TiCoNiAl [F-43m]
functional: EAM (force field)
volume of the conventional unit cell (Z = 4): 221.9 Å³